Calculated properties

formula; space group; functional; result
C7H6INO4S; P2_1/c; r2SCAN+rVV10; "unit-cell volume 946.4 Å³; number of atoms in the cell 80"
PtAuAgZn; P4mm; PET-MAD-S 1.6 (machine-learned potential); unit-cell volume (4 atoms) 63.95 Å³
CaCuC2; Amm2; HSE03; unit-cell volume (8 atoms) 106.8 Å³
ilmenite KSbO3; -; PET-OMAD-S (machine-learned potential); unit-cell volume (hexagonal axes, 30 atoms) 464.2 Å³
Ho2Ni2AlB6; Cmmm; r2SCAN; "unit-cell volume 235.4 Å³; number of atoms in the cell 22; volume per atom 10.70 Å³"
HfSi3O8; Cmmm; PBEsol; "unit-cell volume 216.4 Å³; number of atoms in the cell 24"
LuScMn4C4; F222; r2SCAN+rVV10; "unit-cell volume 429.3 Å³; number of formula units Z 4"
Ca2VO4; P21/c; r2SCAN+U; unit-cell volume (Z = 4) 370.7 Å³
RbNbO3; R3m; r2SCAN; "unit-cell volume (hexagonal axes) 206.0 Å³; number of formula units Z 3; volume per atom 13.73 Å³"
Mn2AlB2 MAB phase; -; PBEsol; unit-cell volume (10 atoms) 89.05 Å³
Y3WB7; Cmcm; r2SCAN; "unit-cell volume (44 atoms) 526.2 Å³; volume per atom 11.96 Å³"
BaCd2S3; Immm; PET-OMat-S (machine-learned potential); unit-cell volume (Z = 2) 301.9 Å³
Hf4S2Se3Te3; P3m1; vdW-DF-cx; "unit-cell volume 303.2 Å³; number of formula units Z 1"
VO2(R); -; PBEsol; "unit-cell volume 57.66 Å³; number of formula units Z 2"
BaRhZn2Ge; P4/mmm; r2SCAN; unit-cell volume (Z = 1) 112.8 Å³
alpha2-Ti3Ga; -; AM05; "unit-cell volume 125.8 Å³; number of atoms in the cell 8"
Cs2SrH4; I4/mmm; PBEsol; "unit-cell volume 349.7 Å³; number of atoms in the cell 14"
In2GaTe3; C2/m; r2SCAN; "unit-cell volume 689.8 Å³; number of formula units Z 4"
hexagonal Laves phase ZrAl2; -; PET-MAD (a learned potential that was trained on r2SCAN), at its own relaxed structure and not DFT's; "unit-cell volume (12 atoms) 209.2 Å³; volume per atom 17.43 Å³"
TaNi3; R-3m; PET-OMat-S (machine-learned potential); "unit-cell volume (hexagonal axes) 443.9 Å³; number of atoms in the cell 36"
Si-II; -; PBE; "unit-cell volume 60.79 Å³; number of atoms in the cell 4"
Zn3Ta2NbF18; Immm; r2SCAN; unit-cell volume (Z = 2) 766.8 Å³
Ni2In-type Co2Ge; -; PBE; unit-cell volume (Z = 2) 69.36 Å³
FrNaLiP; Pmn2_1; PET-MAD-S 1.6 (machine-learned potential); "unit-cell volume (8 atoms) 232.3 Å³; volume per atom 29.04 Å³"